DFT results

Co2CaF6 in #162 / r²SCAN+U / vibrational entropy S_vib at T = 50 K: 15.3 J/(mol K) / vibrational entropy S_vib at T = 100 K: 56.7 J/(mol K) / vibrational entropy S_vib at T = 200 K: 146.7 J/(mol K) / vibrational entropy S_vib at T = 298 K: 218.7 J/(mol K) / vibrational entropy S_vib at T = 600 K: 363.6 J/(mol K) / vibrational entropy S_vib at T = 1000 K: 475.2 J/(mol K)
lithium orthoniobate (Li3NbO4) in #13 / r2SCAN / vibrational entropy S_vib at T = 50 K: 4.0 J/(mol K) / vibrational entropy S_vib at T = 100 K: 22.4 J/(mol K) / vibrational entropy S_vib at T = 200 K: 79.2 J/(mol K) / vibrational entropy S_vib at T = 298 K: 132.8 J/(mol K) / vibrational entropy S_vib at T = 600 K: 251.2 J/(mol K) / vibrational entropy S_vib at T = 1000 K: 348.0 J/(mol K)
ordered Ba0.5Sr0.5Te in #166 / r²SCAN+rVV10 / vibrational entropy S_vib at T = 50 K: 18.0 J/(mol K) / vibrational entropy S_vib at T = 100 K: 43.8 J/(mol K) / vibrational entropy S_vib at T = 200 K: 75.6 J/(mol K) / vibrational entropy S_vib at T = 298 K: 95.0 J/(mol K) / vibrational entropy S_vib at T = 600 K: 129.6 J/(mol K) / vibrational entropy S_vib at T = 1000 K: 155.0 J/(mol K)
MnZn2O4 in #95 / r²SCAN+U / vibrational entropy S_vib at T = 50 K: 5.6 J/(mol K) / vibrational entropy S_vib at T = 100 K: 27.3 J/(mol K) / vibrational entropy S_vib at T = 200 K: 79.1 J/(mol K) / vibrational entropy S_vib at T = 298 K: 126.0 J/(mol K) / vibrational entropy S_vib at T = 600 K: 230.3 J/(mol K) / vibrational entropy S_vib at T = 1000 K: 315.7 J/(mol K)
GaSiTe3 in #162 / r²SCAN+rVV10 / vibrational entropy S_vib at T = 50 K: 36.0 J/(mol K) / vibrational entropy S_vib at T = 100 K: 87.5 J/(mol K) / vibrational entropy S_vib at T = 200 K: 157.5 J/(mol K) / vibrational entropy S_vib at T = 298 K: 203.0 J/(mol K) / vibrational entropy S_vib at T = 600 K: 287.0 J/(mol K) / vibrational entropy S_vib at T = 1000 K: 350.5 J/(mol K)
TiAl2Br8 in #58 / r²SCAN+U+rVV10 / vibrational entropy S_vib at T = 50 K: 91 J/(mol K) / vibrational entropy S_vib at T = 100 K: 200 J/(mol K) / vibrational entropy S_vib at T = 200 K: 350 J/(mol K) / vibrational entropy S_vib at T = 298 K: 449 J/(mol K) / vibrational entropy S_vib at T = 600 K: 634 J/(mol K) / vibrational entropy S_vib at T = 1000 K: 771 J/(mol K)
Bi3Ba5 in #193 / r²SCAN+rVV10 / vibrational entropy S_vib at T = 50 K: 116.8 J/(mol K) / vibrational entropy S_vib at T = 100 K: 232.8 J/(mol K) / vibrational entropy S_vib at T = 200 K: 364.8 J/(mol K) / vibrational entropy S_vib at T = 298 K: 443.2 J/(mol K) / vibrational entropy S_vib at T = 600 K: 582.4 J/(mol K) / vibrational entropy S_vib at T = 1000 K: 684.0 J/(mol K)
Cu2AgAsTe4 in #121 / r²SCAN+rVV10 / vibrational entropy S_vib at T = 50 K: 67.2 J/(mol K) / vibrational entropy S_vib at T = 100 K: 153.6 J/(mol K) / vibrational entropy S_vib at T = 200 K: 272.8 J/(mol K) / vibrational entropy S_vib at T = 298 K: 348.0 J/(mol K) / vibrational entropy S_vib at T = 600 K: 485.6 J/(mol K) / vibrational entropy S_vib at T = 1000 K: 586.4 J/(mol K)